crystal	space group	theory	remark	result
FeCl2	R-3m	LDA	other calculations of this phase find no net moment	net moment per formula unit 4.00 μB
SrCu₂P₄	Fddd	r2SCAN	-	net magnetisation per formula unit 0.00 μ_B
MoGeO₄	I4₁md	HSE06	-	total magnetic moment 2.00 μB/formula unit
CuAlN	I4̄2d	r2SCAN	-	total magnetic moment 0.00 μB/formula unit